First-principles data

We ran r2SCAN + spin-orbit coupling on holes in SrLa2F8 (Cm) and found that its thermopower S with 1e+18 carriers/cm³ at 600 K is 790 uV/K, its thermopower S with 1e+19 carriers/cm³ at 600 K is 592 uV/K, its thermopower S with 1e+20 carriers/cm³ at 600 K is 394 uV/K and its thermopower S with 1e+21 carriers/cm³ at 600 K is 201 uV/K. We ran r2SCAN + spin-orbit coupling on holes in BaH2 (P6_3/mmc) and found that its thermopower S with 1e+18 carriers/cm³ at 600 K is 528 uV/K, its thermopower S with 1e+19 carriers/cm³ at 600 K is 331 uV/K, its thermopower S with 1e+20 carriers/cm³ at 600 K is 145 uV/K and its thermopower S with 1e+21 carriers/cm³ at 600 K is 52 uV/K. We ran HSE06 + spin-orbit coupling on holes in brannerite-type MgV2O6 and found that its thermopower S with 1e+18 carriers/cm³ at 600 K is 785 uV/K, its thermopower S with 1e+19 carriers/cm³ at 600 K is 587 uV/K, its thermopower S with 1e+20 carriers/cm³ at 600 K is 389 uV/K and its thermopower S with 1e+21 carriers/cm³ at 600 K is 195 uV/K. When electrons in SrZnBi2 (I4/mmm) is calculated with HSE06 + spin-orbit coupling, the thermopower S with 1e+18 carriers/cm³ at 600 K is -33 uV/K, the thermopower S with 1e+19 carriers/cm³ at 600 K is -35 uV/K, the thermopower S with 1e+20 carriers/cm³ at 600 K is -52 uV/K and the thermopower S with 1e+21 carriers/cm³ at 600 K is -78 uV/K. When electrons in BiAlO3 (R3m) is calculated with r2SCAN + spin-orbit coupling, the thermopower S with 1e+18 carriers/cm³ at 600 K is -563 uV/K, the thermopower S with 1e+19 carriers/cm³ at 600 K is -366 uV/K, the thermopower S with 1e+20 carriers/cm³ at 600 K is -178 uV/K and the thermopower S with 1e+21 carriers/cm³ at 600 K is -53 uV/K. We ran HSE06 + spin-orbit coupling on electrons in CsSnF3 (Pnma) and found that its thermopower S with 1e+18 carriers/cm³ at 600 K is -692 uV/K, its thermopower S with 1e+19 carriers/cm³ at 600 K is -494 uV/K, its thermopower S with 1e+20 carriers/cm³ at 600 K is -299 uV/K and its thermopower S with 1e+21 carriers/cm³ at 600 K is -123 uV/K. We ran r2SCAN + spin-orbit coupling on holes in CaB2O4 (Pbcn) and found that its thermopower S with 1e+18 carriers/cm³ at 600 K is 771 uV/K, its thermopower S with 1e+19 carriers/cm³ at 600 K is 573 uV/K, its thermopower S with 1e+20 carriers/cm³ at 600 K is 375 uV/K and its thermopower S with 1e+21 carriers/cm³ at 600 K is 187 uV/K. We ran r2SCAN + spin-orbit coupling on holes in Ba3V4O13 (C2/c) (remark: The holes are so heavy that they may hop rather than move in bands, which the calculation assumes) and found that its thermopower S with 1e+18 carriers/cm³ at 600 K is 778 uV/K, its thermopower S with 1e+19 carriers/cm³ at 600 K is 579 uV/K, its thermopower S with 1e+20 carriers/cm³ at 600 K is 380 uV/K and its thermopower S with 1e+21 carriers/cm³ at 600 K is 174 uV/K.